DFT results

Formula	Symmetry	Functional	Result
NiCu3	Cmmm	r²SCAN	heat capacity Cv at 50 K 18.8 J/(mol K); heat capacity Cv at 100 K 57.2 J/(mol K); heat capacity Cv at 200 K 85.6 J/(mol K); heat capacity Cv at 298 K 92.8 J/(mol K); heat capacity Cv at 600 K 98.0 J/(mol K); heat capacity Cv at 1000 K 99.2 J/(mol K)
Y2CoPdO6	P21/c	r2SCAN+U	vibrational entropy S_vib at T = 50 K 10 J/(mol K); vibrational entropy S_vib at T = 100 K 43 J/(mol K); vibrational entropy S_vib at T = 200 K 124 J/(mol K); vibrational entropy S_vib at T = 298 K 195 J/(mol K); vibrational entropy S_vib at T = 600 K 348 J/(mol K); vibrational entropy S_vib at T = 1000 K 470 J/(mol K)
intermetallic CoCu₂	Cmcm, #63	r²SCAN	energy above the ground-state hull 107 meV atom⁻¹; cohesive energy Ec 4.06 eV per atom; total DOS at the Fermi energy 0.49 per eV per atom; Sommerfeld parameter γ from the bare DOS at EF 3.45 mJ/(mol K²); density 9.12 g/cm³
Ca₂Ni₅B₄ (calcium nickel boride)	C2/m, #12	r²SCAN	energy above the ground-state hull 37 meV atom⁻¹; cohesive energy Ec 5.10 eV per atom; total DOS at the Fermi energy 0.39 per eV per atom; Sommerfeld parameter γ from the bare DOS at EF 10.2 mJ/(mol K²); density 5.28 g/cm³
intermetallic La₂MgPd₄Zn₃	P4̄m2, #115	r²SCAN	energy above the ground-state hull 42 meV atom⁻¹; cohesive energy Ec 3.71 eV per atom; total DOS at the Fermi energy 0.45 per eV per atom; Sommerfeld parameter γ from the bare DOS at EF 10.5 mJ/(mol K²); density 7.78 g/cm³
KPb₂Cl₆ (potassium lead chloride)	P4₂/mnm, #136	r2SCAN+rVV10	energy above the ground-state hull 111 meV atom⁻¹; cohesive energy Ec 3.09 eV per atom; total DOS at the Fermi energy 0.28 per eV per atom; Sommerfeld parameter γ from the bare DOS at EF 6.03 mJ/(mol K²); density 3.77 g/cm³; E_form (SOC) -1.355 eV per atom
Y₃CuO₅ (yttrium copper oxide)	P2₁/m, #11	PET-MAD, harmonic, at constant volume, on a structure that the potential relaxed and DFT didn't	constant-volume heat capacity CV at 298 K (MLIP, harmonic approximation) 181.8 J/(mol K)
intermetallic PaPd₆Tl	P4/mmm, #123	r²SCAN	energy above the ground-state hull 0.0 meV atom⁻¹; cohesive energy Ec 4.74 eV per atom; total DOS at the Fermi energy 0.14 per eV per atom; Sommerfeld parameter γ from the bare DOS at EF 2.64 mJ/(mol K²); density 13.07 g/cm³; E_form (SOC) -0.627 eV per atom